First-principles data

Formula & Space group & System & Method & Remark & Result & measured \\
\hline
trigonal Mn$_{3}$Se$_{6}$Si$_{2}$ & P-31c & - & r²SCAN & - & magnetisation 0.24 T & - \\
cubic cadmium oxide & F-43m & free holes & HSE06 + SOC & - & highest power factor over relaxation time (300 K) 20 ×10¹⁰ W/(m K² s); highest power factor over relaxation time (600 K) 53 ×10¹⁰ W/(m K² s); highest power factor over relaxation time (900 K) 85 ×10¹⁰ W/(m K² s) & - \\
orthorhombic AgIn$_{6}$La & Cmmm & - & r²SCAN & - & interband ε2 (0.5 eV) 129; interband ε2 (0.75 eV) 101; interband ε2 (1 eV) 66; interband ε2 (1.25 eV) 46; interband ε2 (1.5 eV) 44; interband ε2 (2 eV) 21 & - \\
tetragonal AlZr$_{4}$ (110) surface & I4/m & thickness t = 5.0 Å & vdW-DF3-opt1 & - & work function 3.5 eV & - \\
orthorhombic Fe$_{3}$NiTi$_{4}$ & Pmmm & - & r²SCAN & - & mean interband ε2 from 800 to 2500 nm 28 & - \\
monoclinic Cu$_{2}$NpRa$_{2}$Se$_{5}$ & C2/m & Mössbauer hyperfine parameters of 237Np & r²SCAN+rVV10 & - & isomer shift against NpAl2 (Np) 6 mm/s & - \\
tetragonal AlFe$_{4}$Pt$_{5}$ & P4/mmm & - & r²SCAN & - & absorption of a small sphere in water (400 to 700 nm) 13 μm²/μm³; absorption of a small sphere in water (700 to 1350 nm) 5.4 μm²/μm³ & - \\
KEuSiS4 & P21/m & - & r²SCAN & - & magnetisation 0.40 T; spin polarisation at Fermi level 89 % & - \\
orthorhombic tungsten trioxide & Pnma & - & r²SCAN & - & energy above hull 40 meV/atom; cohesive energy 6.40 eV/atom; density 7.38 g/cm³; formation energy with spin-orbit coupling -2.258 eV/atom & WO3 (P21/c): cohesive energy 2439.8 kJ/mol (enthalpy of atomisation at 298.15 K), density 7.16 g/cm³, formation enthalpy -838.6 kJ/mol, or -2.173 eV/atom (298 K) \\
monoclinic O$_{3}$PbRbTl & P2$_{1}$/m & - & r²SCAN & - & nearest neighbours (Tl–O) 2.23 Å; nearest neighbours (Pb–O) 2.24 Å; nearest neighbours (Rb–O) 2.87 Å & - \\
Ta2CoP & P21/m & - & r²SCAN + SOC & - & orbital moments (spins along b, Co) 0.044 μB & - \\
tetragonal Mg$_{2}$N$_{2}$Zn & I4/mmm & under biaxial strain of -2.4% in the (100) plane & DFT-LDA & - & volume 11 Å³ per atom & - \\
NbW2Mo3 & Imma & - & r²SCAN & - & nearest neighbours (W–Mo) 2.71 Å; nearest neighbours (Nb–Mo) 2.74 Å & - \\
rhombohedral Al$_{2}$CuTi$_{2}$ & R3m & under uniaxial strain of -2% in the [0001] direction & GGA-PBEsol & - & volume 15 Å³ per atom & - \\
tetragonal AlCaLa$_{14}$ & P4/mmm & - & r²SCAN & - & log moment slope with log volume 3.91; hydrostatic bulk modulus 22.7 GPa & - \\
monoclinic RhRuTa$_{2}$ & C2/m & - & r²SCAN & - & mean interband ε2 from 800 to 2500 nm 48 & - \\
tetragonal InPd$_{2}$Zn & P4/mmm & - & r²SCAN & - & nearest neighbours (Pd–Zn) 2.65 Å; nearest neighbours (Pd–In) 2.83 Å & - \\
alpha-tin & Fd-3m & - & r²SCAN & - & elastic constant (C11) 66.8 GPa; elastic constant (C12) 31.0 GPa; elastic constant (C44) 32.8 GPa & C11 69 GPa (cubic, single crystal), C12 29 GPa (diamond), C44 36.2 GPa (semiconducting form) \\
stannite-type Cu$_{2}$HgSiTe$_{4}$ (001) surface & - & terminated by half a plane of Cu over 2 Te & r²SCAN+rVV10 & - & tensile surface stress averaged over directions 0.1 N/m & - \\
Cd3In & Pm-3m & - & r²SCAN+rVV10 & - & formation energy 0.0 eV per atom & - \\
monoclinic CrNaO$_{6}$Ti$_{2}$ & C2/c & - & r²SCAN+U shifted to the HSE06 gap & - & refractive index at long wavelengths 2.01; electronic permittivity 4.02; refractive index at 589 nm 2.06; birefringence at long wavelengths 0.050; birefringence at 589 nm 0.056; Abbe number 26 & - \\
tetragonal AuGa$_{2}$Rh$_{2}$ & P4/mbm & - & r²SCAN & - & colour CIELAB (L*) 76; colour CIELAB (a*) 3; colour CIELAB (b*) 12; colour CIELAB (C*) 12 & - \\
amorphous (SnO$_{2}$)$_{0.557}$(Al$_{2}$O$_{3}$)$_{0.19}$(SiO$_{2}$)$_{0.177}$(In$_{2}$O$_{3}$)$_{0.076}$ & - & - & r²SCAN+rVV10 & a learned potential made the glass & harmonic heat capacity (500 K) 0.560 J/(g K); harmonic heat capacity (600 K) 0.584 J/(g K) & - \\
hexagonal Al$_{3}$NiTa$_{2}$ & P6$_{3}$/mmc & - & TASK & - & density of states within about 0.4 eV of the Fermi level 0.389 states/eV per atom & - \\
monoclinic HfLaN$_{3}$Zr & P2$_{1}$/m & - & HSE & - & computed band gap 0.0 eV & - \\
orthorhombic-I zirconia (112) surface & Pbca & terminated by O over 2 O, from the bulk band edges & HSE & - & surface electron affinity 2.6 eV & ZrO2 (phase not stated): surface electron affinity 2.5 eV \\
rhombohedral Al$_{2}$CaGeO$_{6}$ & R-3 & - & r²SCAN & - & formation energy -2.9 eV per atom & - \\
tetragonal MgNi$_{2}$Sb$_{2}$Zr & I-42d & at T = 600 K & r²SCAN & - & lattice thermal conductivity 4.1 W/(m K); isotopically pure lattice thermal conductivity 4.1 W/(m K); lattice thermal conductivity in 100 nm grains 3.0 W/(m K); lattice thermal diffusivity 1.9 mm²/s; isochoric heat capacity 2.18 MJ/(m³ K); heat capacity weighted anharmonic linewidth percent of frequency 1.6 & - \\
Au$_{3}$Zn contact to Si(111) & - & - & r²SCAN with HSE06 band edges & this method failed its lab check & electron barrier 0.79 eV; hole barrier 0.33 eV & - \\
ZnGeN2 & P21/c & (010) surface, ending in ZnGeN2 over ZnGeN2, from the bulk band edges & HSE & - & surface ionization energy 6.6 eV & - \\
parawollastonite (calcium metasilicate) & - & (10-2)-oriented surface, terminated by O (out of Ca$_{2}$O) over 2 Ca (out of Ca$_{2}$O) and O & r²SCAN & - & surface energy 0.9 J/m² & - \\
monoclinic CrMn$_{2}$S$_{6}$Tl$_{2}$ & C2/m & - & r²SCAN & - & states at the Fermi level per eV per atom of its element (Tl 6s) 0.040; states at the Fermi level per eV per atom of its element (Tl 6p) 0.23; states at the Fermi level per eV per atom of its element (Mn 3d) 0.56; states at the Fermi level per eV per atom of its element (Cr 3d) 0.18; states at the Fermi level per eV per atom of its element (S 3p) 0.31 & - \\